Al3Au2Y2 (C2/m) was studied in r2SCAN, where its Y-4d N(EF) per eV per Y atom equals 0.50, its Au-5d N(EF) per eV per Au atom equals 0.065 and its Al-3p N(EF) per eV per Al atom equals 0.24.

Within r²SCAN+rVV10, CrMn2Te6V (R3) is found to have a Mn-3d N(EF) per eV per Mn atom of 0.11, a Cr-3d N(EF) per eV per Cr atom of 0.15, a V-3d N(EF) per eV per V atom of 0.83, a Te-5s N(EF) per eV per Te atom of 0.013 and a Te-5p N(EF) per eV per Te atom of 0.28.

Within r2SCAN, AsPd2Sr (Pnma) is found to have a Sr-4d N(EF) per eV per Sr atom of 0.24, a Pd-4d N(EF) per eV per Pd atom of 0.36, an As-4s N(EF) per eV per As atom of 0.037 and an As-4p N(EF) per eV per As atom of 0.62.

Within r2SCAN, SrMgPd2Al (I-4m2) is found to have a Sr-4d N(EF) per eV per Sr atom of 0.43, a Pd-4d N(EF) per eV per Pd atom of 0.16 and an Al-3p N(EF) per eV per Al atom of 0.62.

Within r2SCAN, Au5Cu6Ge (Immm) is found to have a Cu-3d N(EF) per eV per Cu atom of 0.11, an Au-5d N(EF) per eV per Au atom of 0.078, a Ge-4s N(EF) per eV per Ge atom of 0.089 and a Ge-4p N(EF) per eV per Ge atom of 0.48.

Within r2SCAN, LaScGa6 (P4/mmm) is found to have a La-5d N(EF) per eV per La atom of 0.52, a La-4f N(EF) per eV per La atom of 0.15, a Sc-3d N(EF) per eV per Sc atom of 0.71, a Ga-4s N(EF) per eV per Ga atom of 0.092 and a Ga-4p N(EF) per eV per Ga atom of 0.28.

Within r²SCAN+rVV10, NbRuTe (R-3m) is found to have a Ru-4d N(EF) per eV per Ru atom of 0.44, a Nb-4d N(EF) per eV per Nb atom of 0.70, a Te-5s N(EF) per eV per Te atom of 0.015 and a Te-5p N(EF) per eV per Te atom of 0.49.

Co3ScZr2 (P-3m1) was studied in r2SCAN, where its Sc-3d N(EF) per eV per Sc atom equals 0.28, its Zr-4d N(EF) per eV per Zr atom equals 0.51 and its Co-3d N(EF) per eV per Co atom equals 0.17.

Within r²SCAN+rVV10, CsTa4S8 (R-3m) is found to have a Ta-5d N(EF) per eV per Ta atom of 1.39 and a S-3p N(EF) per eV per S atom of 0.19.

Within r2SCAN, Mo6Nb5Zr (Immm) is found to have a Zr-4d N(EF) per eV per Zr atom of 0.56, a Nb-4d N(EF) per eV per Nb atom of 0.41 and a Mo-4d N(EF) per eV per Mo atom of 0.66.

Within r2SCAN, Nb2RuPd (P4/mmm) is found to have a Nb-4d N(EF) per eV per Nb atom of 1.01, a Ru-4d N(EF) per eV per Ru atom of 0.63 and a Pd-4d N(EF) per eV per Pd atom of 0.27.

Within r2SCAN, AlMnRu2 (P4/mmm) is found to have a Ru-4d N(EF) per eV per Ru atom of 0.80, a Mn-3d N(EF) per eV per Mn atom of 0.39 and an Al-3p N(EF) per eV per Al atom of 0.18.

Within r2SCAN, CoHf6Si2 (P-62m) is found to have a Hf-5d N(EF) per eV per Hf atom of 0.90, a Co-3d N(EF) per eV per Co atom of 0.83 and a Si-3p N(EF) per eV per Si atom of 0.23.

Ba2SnBiSb (Pmmn) was studied in r²SCAN+rVV10, where its Ba-5d N(EF) per eV per Ba atom equals 0.33, its Sn-5s N(EF) per eV per Sn atom equals 0.053, its Sn-5p N(EF) per eV per Sn atom equals 0.44, its Bi-6s N(EF) per eV per Bi atom equals 0.019, its Bi-6p N(EF) per eV per Bi atom equals 0.42 and its Sb-5s N(EF) per eV per Sb atom equals 0.029.

Within r2SCAN, FeSb2Ti6 (P-62m) is found to have a Ti-3d N(EF) per eV per Ti atom of 1.01, a Fe-3d N(EF) per eV per Fe atom of 0.86, a Sb-5s N(EF) per eV per Sb atom of 0.003 and a Sb-5p N(EF) per eV per Sb atom of 0.056.

Ba4Ru3NbO12 (R-3m) was studied in r2SCAN, where its Ba-5d N(EF) per eV per Ba atom equals 0.039, its Ru-4d N(EF) per eV per Ru atom equals 1.06, its Nb-4d N(EF) per eV per Nb atom equals 0.14 and its O-2p N(EF) per eV per O atom equals 0.13.

As2La2Ni (P63/mmc) was studied in r2SCAN, where its La-5d N(EF) per eV per La atom equals 0.24, its La-4f N(EF) per eV per La atom equals 0.022, its Ni-3d N(EF) per eV per Ni atom equals 0.22, its As-4s N(EF) per eV per As atom equals 0.001 and its As-4p N(EF) per eV per As atom equals 0.071.

Within r2SCAN, Sr2Rh3Sb4 (Fmmm) is found to have a Sr-4d N(EF) per eV per Sr atom of 0.18, a Rh-4d N(EF) per eV per Rh atom of 0.60, a Sb-5s N(EF) per eV per Sb atom of 0.019 and a Sb-5p N(EF) per eV per Sb atom of 0.34.

BaNi2Zn (Pmma) was studied in r2SCAN, where its Ba-5d N(EF) per eV per Ba atom equals 0.49, its Ni-3d N(EF) per eV per Ni atom equals 0.74 and its Zn-3d N(EF) per eV per Zn atom equals 0.005.

Within r2SCAN, AgIn3Ti2 (P4/mmm) is found to have a Ti-3d N(EF) per eV per Ti atom of 1.17, an Ag-4d N(EF) per eV per Ag atom of 0.033, an In-5s N(EF) per eV per In atom of 0.016 and an In-5p N(EF) per eV per In atom of 0.20.

Within r2SCAN, B5Y2 (C2/c) is found to have an Y-4d N(EF) per eV per Y atom of 0.40 and a B-2p N(EF) per eV per B atom of 0.079.

Within r2SCAN, Zr4C2Sb (Cmcm) is found to have a Zr-4d N(EF) per eV per Zr atom of 0.45, a C-2p N(EF) per eV per C atom of 0.062, a Sb-5s N(EF) per eV per Sb atom of 0.004 and a Sb-5p N(EF) per eV per Sb atom of 0.041.

Ga12La4Mn (Im-3m) was studied in r2SCAN, where its La-5d N(EF) per eV per La atom equals 0.47, its La-4f N(EF) per eV per La atom equals 0.098, its Mn-3d N(EF) per eV per Mn atom equals 0.64, its Ga-4s N(EF) per eV per Ga atom equals 0.053 and its Ga-4p N(EF) per eV per Ga atom equals 0.26.

Ni4PdY (F-43m) was studied in r2SCAN, where its Y-4d N(EF) per eV per Y atom equals 0.59, its Ni-3d N(EF) per eV per Ni atom equals 0.98 and its Pd-4d N(EF) per eV per Pd atom equals 0.55.